Compound & Space group & Functional & Remark & Result \\
\hline
Y3TaO7 & C2221 & HSE06 & - & volume of the conventional unit cell 583.4 Å³; number of atoms in the cell 44 \\
LuSbO4 & P21/c & MACE-MPA-0 (machine-learned potential) & - & volume of the conventional unit cell (Z = 2) 155.1 Å³ \\
Mn5V4O12 & C2/c & r2SCAN+U & - & volume of the conventional unit cell (84 atoms) 935.8 Å³ \\
LiYI4 & C2/m & rVV10 & - & volume of the conventional unit cell (12 atoms) 440.8 Å³; volume per atom 36.73 Å³ \\
Mn2AlGaGe2 & Imma & SOGGA & - & volume of the conventional unit cell 342.3 Å³; number of formula units Z 4 \\
Ca4Au4As3P & Fmm2 & PET-OMAD-S (machine-learned potential) & - & volume of the conventional unit cell 1043 Å³; number of atoms in the cell 48 \\
Cr3Si-type Mo3Al & - & TM & - & volume of the conventional unit cell 120.6 Å³; number of formula units Z 2 \\
MgNa2SnTe4 & I-4 & HISS+SOC & doubtful: it relaxed to a cell whose proportions differ from the given one's by over 8% & volume of the conventional unit cell (Z = 2) 600.9 Å³ \\
LuAlTa2O8 & Imm2 & r2SCAN+D3(BJ) & - & volume of the conventional unit cell 275.0 Å³; number of atoms in the cell 24; volume per atom 11.46 Å³ \\
AlGaO3 & R3c & SevenNet-l3i5 (machine-learned potential) & - & volume of the conventional unit cell (hexagonal axes, Z = 6) 281.3 Å³ \\
NbW2MoSe8 & Pmm2 & rev-vdW-DF2 & - & volume of the conventional unit cell (12 atoms) 250.0 Å³ \\
Pd3Zn & Pm-3m & HSE06 & - & volume of the conventional unit cell (4 atoms) 58.57 Å³ \\
HfSSe & C2/m & r2SCAN+D3(BJ) & - & volume of the conventional unit cell 284.6 Å³; number of atoms in the cell 12 \\
ThCo2 & P6/mmm & r²SCAN & - & volume of the conventional unit cell 56.04 Å³; number of atoms in the cell 3; volume per atom 18.68 Å³ \\
VSiO2 & R-3m & PBEsol & - & volume of the conventional unit cell (hexagonal axes, Z = 3) 114.5 Å³ \\
GaSn & P-6m2 & MS2 & - & volume of the conventional unit cell 44.56 Å³; number of formula units Z 1 \\
Rb2HgBeF6 & Fm-3m & r²SCAN & - & volume of the conventional unit cell 555.6 Å³; number of formula units Z 4; volume per atom 13.89 Å³ \\
RbK2TcO4 & I-42m & r²SCAN & - & volume of the conventional unit cell 307.0 Å³; number of atoms in the cell 16 \\
Sc4CoPd2Zn & R-3m & PBEsol & - & volume of the conventional unit cell (hexagonal axes) 405.3 Å³; number of atoms in the cell 24; volume per atom 16.89 Å³ \\
aluminum arsenide & - & r²SCAN & - & volume of the conventional unit cell 182.9 Å³; number of formula units Z 4 \\
TiGe & F-43m & PBEsol & - & volume of the conventional unit cell 191.2 Å³; number of atoms in the cell 8 \\
MgZnSe2 & P3m1 & MS2 & - & volume of the conventional unit cell 97.65 Å³; number of formula units Z 1 \\
Hf5Fe4Cu & P4/mmm & PET-OMat-S (machine-learned potential) & - & volume of the conventional unit cell (Z = 1) 157.1 Å³ \\
Zr2Al3C4 & P3m1 & r²SCAN & - & volume of the conventional unit cell (Z = 1) 108.5 Å³ \\
CoAu2Te5 & P-1 & r2SCAN+rVV10 & - & volume of the conventional unit cell (32 atoms) 818.6 Å³ \\
VMo6Cr & Cmmm & SevenNet-0 (machine-learned potential) & - & volume of the conventional unit cell 243.0 Å³; number of atoms in the cell 16; volume per atom 15.19 Å³ \\
cubic titanium dioxide & Fm-3m & vdW-DF-C09 & - & volume of the conventional unit cell 110.1 Å³; number of formula units Z 4 \\
NaTlSb2S4 & C2/m & PBEsol & - & volume of the conventional unit cell (16 atoms) 381.3 Å³; volume per atom 23.83 Å³ \\
Na2InBO4 & I-4 & SevenNet-l3i5 (machine-learned potential) & - & volume of the conventional unit cell 197.2 Å³; number of formula units Z 2 \\
YCuSi & P63/mmc & PBEsol & - & volume of the conventional unit cell (6 atoms) 108.1 Å³ \\
RuCoSi2 & P21 & PBEsol & - & volume of the conventional unit cell (8 atoms) 95.56 Å³; volume per atom 11.95 Å³ \\
In5AsSb4 & R3m & PBEsol & - & volume of the conventional unit cell (hexagonal axes, 30 atoms) 999.5 Å³ \\